K6HgF8 (R-3) by HSE06 => calculated bandgap 5.36 eV
LaMgPt2Zn2 (P-3m1) by r2SCAN => Drude plasma energy ħΩ_p 4.79 eV, rms band velocity at the Fermi level 7.55 ×10⁵ m/s, electrical resistivity times electron MFP 16.9 ×10⁻¹⁶ Ω m², ωp,min 3.66 eV, plasma frequency along the direction where it is highest 5.26 eV, figure of merit ρλ along the optimal transport axis 14.3 ×10⁻¹⁶ Ω m²